First-principles data

With LDA, we obtain for orthorhombic Mn5FeGe2 (space group Amm2) (remark: another spin order may be lower) a net magnetic moment of 13.44 μB per formula unit. Calculations on trigonal Mg3CuZn2Sn3 (space group P3m1) with r²SCAN yield a net magnetic moment of 0.00 μB per formula unit. With r²SCAN, we obtain for orthorhombic Ga2TaNb3O12 (space group Cmm2) a net magnetic moment of 0.00 μB per formula unit. Calculations on L12 titanium trialuminide (space group Pm-3m) with PBE yield a net magnetic moment of 0.00 μB per formula unit. With r²SCAN, we obtain for GaSn2Br5 (space group Cmcm) a net magnetic moment of 0.00 μB per formula unit. Calculations on monoclinic MgP2TiS6 (space group C2) with PBE+D3(BJ) (remark: not the ground state) yield a net magnetic moment of 1.69 μB per formula unit. With r2SCAN+rVV10, we obtain for LuMgTiH7 (space group P3m1) a net magnetic moment of 0.00 μB per formula unit. Calculations on monoclinic HgSc2HfS6 (space group C2/m) with HSEsol yield a net magnetic moment of 0.00 μB per formula unit. With LDA+SOC, we obtain for Cr2CuRuNi2Ga2 (space group C222) (remark: not the ground state) a net magnetic moment of 3.69 μB per formula unit. With HSE06, we obtain for CaNdGa3O7 (space group P21) (remark: 4f moments left out) a net magnetic moment of 0.00 μB per formula unit. With HSE06, we obtain for RbBaTaO4 (space group P21/m) a net magnetic moment of 0.00 μB per formula unit. Calculations on tetragonal CoNi4 (space group I4/m) with PBEsol yield a net magnetic moment of 4.14 μB per formula unit. Calculations on tetragonal Cr5Al (space group P4/mmm) with PBEsol (remark: doubtful; another spin order may be lower) yield a net magnetic moment of 2.46 μB per formula unit. Calculations on rhombohedral K3As7 (space group R3m) with r2SCAN+rVV10 yield a net magnetic moment of 0.00 μB per formula unit. With r²SCAN, we obtain for tetragonal WMn4SiB2 (space group I4/mcm) (remark: the magnetic order is undecided) a net magnetic moment of 0.00 μB per formula unit. With PBE, we obtain for Heusler MnPd2Sb (space group Fm-3m) a net magnetic moment of 4.30 μB per formula unit. Calculations on CrAg3Se4 (space group P-43m) with HSE06 yield a net magnetic moment of 1.35 μB per formula unit. Calculations on cubic Fe5Rh3 (space group Im-3m) with r²SCAN yield a net magnetic moment of 18.45 μB per formula unit. With r2SCAN+rVV10, we obtain for La7BiO12 (space group P3m1) a net magnetic moment of 0.00 μB per formula unit. With revPBE, we obtain for orthorhombic chrome carbide a net magnetic moment of 0.00 μB per formula unit. Calculations on cubic beryllium tetraboride (space group Im-3m) with r²SCAN yield a net magnetic moment of 0.00 μB per formula unit. With r²SCAN, we obtain for tetragonal SrMgC4 (space group P42/nnm) a net magnetic moment of 0.00 μB per formula unit. Calculations on Cr2TaNbO8 (space group C222) with PBEsol (remark: another spin order may be lower) yield a net magnetic moment of 5.96 μB per formula unit. With r²SCAN, we obtain for trigonal Ta6Au5C4 (space group P-3m1) a net magnetic moment of 0.00 μB per formula unit.